First-principles data

CuBa₂O₃ (#71) by r2SCAN → modulus of rigidity 40.9 GPa, tensile modulus 107 GPa, Poisson's coefficient ν 0.31, density 6.28 g/cm³, K 91.1 GPa, universal anisotropy 0.16
monoclinic HfO2 (P21/c), Sc on Hf's site next to Zr on Hf's site by PBE0 → pair binding energy (> 0 is attractive) for (Sc(Hf)-Zr(Hf))⁰ from Sc(Hf)⁰ + Zr(Hf)⁰ 0.00 eV, pair binding energy (> 0 is attractive) for (Sc(Hf)-Zr(Hf))⁻ from Sc(Hf)⁻ + Zr(Hf)⁰ 0.02 eV
MoSnF₅ (#15) by r2SCAN+U → Sn 5s PDOS per atom integrated over occupied states 1.8, mean energy of the filled tin 5s states measured from the valence band edge -3.44 eV, Sn 5p PDOS per atom integrated over occupied states 0.8, mean energy of the filled tin 5p states measured from the valence band edge -4.26 eV, Mo 4d PDOS per atom integrated over occupied states 3.8, mean energy of the filled molybdenum 4d states measured from the valence band edge -2.54 eV
Ga₃Pt₂Mg₄ (#12) by r2SCAN → elastic stiffness constant C44 62.0 GPa, elastic stiffness constant C55 26.9 GPa, elastic stiffness constant C66 44.1 GPa, elastic stiffness constant C15 -9.4 GPa, elastic stiffness constant C25 -1.7 GPa, elastic stiffness constant C35 -11.9 GPa
InPbAg₂Cl₈ (#10) by HSE06 → largest unsigned sphere-projected magnetic moment among silver sites 0.19 μ_B, largest unsigned sphere-projected magnetic moment among chlorine sites 0.16 μ_B
Zn₂Au₃Ag (#65) by r2SCAN → enthalpy of formation -0.17 eV atom⁻¹
Zr₂Cd₃CaNa₄O₁₀ (#1) by HSE06 → enthalpy of formation -2.19 eV atom⁻¹
Sc2Ir2Ga3Ge (Cm) by r2SCAN → N_3d(EF) of Sc in states/(eV·Sc atom) 0.73, N_5d(EF) of Ir in states/(eV·Ir atom) 0.42, N_4s(EF) of Ga in states/(eV·Ga atom) 0.029, N_4p(EF) of Ga in states/(eV·Ga atom) 0.30, N_4s(EF) of Ge in states/(eV·Ge atom) 0.026, N_4p(EF) of Ge in states/(eV·Ge atom) 0.26
AuSc₂Si₂ (#12) by r2SCAN → enthalpy of formation -0.79 eV atom⁻¹
NiRb₂Cl₆ (#225) by r2SCAN+SOC → energy separation between the VBM and the split-off band 0.069 eV, valence-band spin splitting 0.00 meV, spin-splitting parameter α of the valence band 0.00 eV Å, conduction-band spin splitting Δc 0.00 meV, spin-splitting parameter α of the conduction band 0.00 eV Å
Pt₂CoFe₅ (#139) by r2SCAN → N_3d(EF) of Fe in states/(eV·Fe atom) 0.61, N_3d(EF) of Co in states/(eV·Co atom) 0.27, N_5d(EF) of Pt in states/(eV·Pt atom) 0.26
ScFeCa₃Si₃O₁₂ (#206) by r2SCAN+U → spacing between the uppermost valence band and the next one of like spin 0.00 eV